Simulation summary

| compound | space group | functional | result |
|---|---|---|---|
| WRu$_3$ | P$\bar{6}$m2 | r²SCAN | ratio of the second-greatest to the greatest of the three principal plasma energies 1; share of sunlight that a flat surface absorbs 30 %; transmittance of daylight through a film 200 nm thick 0.00 %; plasmonic quality −ε1/ε2 at 555 nm 0.00; reflectance at 555 nm 66 %; contrast of the reflectance between polarisations at 555 nm 6 points |
| Pd5ZnS | P4/mmm | r²SCAN | ratio of the second-greatest to the greatest of the three principal plasma energies 0.83; share of sunlight that a flat surface absorbs 37 %; transmittance of daylight through a film 10 nm thick 22 %; plasmonic quality −ε1/ε2 at 633 nm 0.42; reflectance at 633 nm 64 %; contrast of the reflectance between polarisations at 633 nm 8 points |
| ScTiRu$_2$ | Fm$\bar{3}$m | r²SCAN | ratio of the second-greatest to the greatest of the three principal plasma energies 1; share of sunlight that a flat surface absorbs 43 %; transmittance of daylight through a film 10 nm thick 18 %; plasmonic quality −ε1/ε2 at 633 nm 0.00; reflectance at 633 nm 55 %; contrast of the reflectance between polarisations at 633 nm 0 points |